r2SCAN meta-GGA gives BiCuW2O8 (space group P-1) a P_s of 0.0 μC/cm².
r2SCAN meta-GGA gives rhombohedral TiIn2MgO6 (space group No. 146) a P_s of 92.5 μC/cm², an upper bound on the polarization switching barrier of 79.3 meV/atom, a polar well depth ΔE per atom (upper bound) of 56.6 meV/atom, an upper limit of the intrinsic coercive field of 43.3 MV/cm and a nonpolar reference energy per atom above the polar state of 56.6 meV/atom.